DFT results

- Fm-3m Au(111) on P63/mmc MoS2(0001): r2SCAN+rVV10 with HSE06 band edges (remark: this method failed a lab check: a barrier's change between two metals on one substrate) n-SBH 0.610 eV, p-SBH 0.836 eV [experiment: Au on MoS2: Schottky barrier for electrons = 0.3 eV (five layers thick, back-gated transistor contact)]
- MgHgSe2 [P-4m2], Hg on Mg's site, in the growth that favours it most: r2SCAN+rVV10 with HSE06 band edges defect formation energy at the valence band maximum (q = +2) 0.12 eV, defect formation energy at the valence band maximum (q = 0) 0.06 eV
- SrPd3In3 [P63/m]: DFT-r2SCAN hyperbolic window width 0.00 eV, average interband contribution to Im(ε) in the 800–2500 nm range 49
- BiInF6 [R-3]: DFT-r2SCAN elastic tensor component C11 22.7 GPa, elastic tensor component C12 -6.9 GPa, elastic tensor component C13 14.4 GPa, elastic tensor component C33 47.6 GPa, elastic tensor component C44 28.7 GPa, elastic tensor component C14 -13.1 GPa
- ordered In0.5Ga0.25Al0.25P [Cm, monoclinic]: DFT-r2SCAN lowest optical phonon frequency at Γ (imaginary shown as negative) 65.73 cm-1
- Cu7Ag3 [P4/mmm, tetragonal]: DFT-r2SCAN N(EF) 0.30 per eV per atom
- beta-MnB, double counting: fixed, bands: r2scan, kelvin: 600: r2SCAN+DMFT at 600 K with a fixed double counting smaller of the magnetic-ion shares of the valence and conduction band edge states in DMFT, taken as 0 when no gap exists or a wide band sets it 0.00 %
- K2SrCr2O8 (01-15) surface [R-3m, rhombohedral], O termination above 2 O: DFT-r2SCAN specific surface energy 0.36 J/m^2
- Li8Nb2O9 [P-1], N on O's site, site 2i at 0.1 0.38 0.66, in the growth that favours it most: r2SCAN with HSE06 band edges (remark: further charges may be stable) defect formation energy at the valence band maximum (q = +3) -2.62 eV, defect formation energy at the valence band maximum (q = +2) -1.47 eV, defect formation energy at the valence band maximum (q = +1) 0.65 eV, defect formation energy at the valence band maximum (q = 0) 2.25 eV, defect formation energy at the valence band maximum (q = -1) 4.25 eV
- Cu4Ge3SiO12 [Pmm2]: r2SCAN+rVV10 shifted to the HSE06 gap index of refraction for a-polarized light (589 nm) 1.97, refractive index n along [010] at λ = 589 nm 1.81, refractive index nc at 589 nm 1.86
- Te [P63mc]: r2SCAN+rVV10 heat of formation 0.08 eV/atom [experiment: Te (amorphous): formation enthalpy = 2.7 kcal/mol (298 K, relative to crystalline Te)]
- V2MoS6 [P3m1]: r2SCAN+rVV10 density ρ 4.06 g/cm³, formation energy with respect to competing phases 9 meV/atom, cohesive energy 4.85 eV/atom, total DOS at the Fermi energy 0.12 per eV per atom
- Cs2Sc2ZrS6 [C2/m, monoclinic]: r2SCAN+rVV10 conduction-band effective mass 0.78 m0
- BaPbGeO4 [P2_12_12_1, orthorhombic]: DFT-r2SCAN (remark: signs depend on the cell's orientation) piezoelectric constant d14 2.5 pC/N, piezoelectric constant d25 0.1 pC/N, piezoelectric constant d36 5.8 pC/N
- WPt [Pmma, orthorhombic]: DFT-r2SCAN bulk modulus 322 GPa
- V4SiTe8 [F-43m, cubic]: r2SCAN+rVV10 V-projected spin moment magnitude from a calculation with spin-orbit coupling 2.00 Bohr magnetons, Te-projected spin moment magnitude from a calculation with spin-orbit coupling 0.12 Bohr magnetons, net spin magnetisation including spin-orbit coupling 7.67 μB per formula unit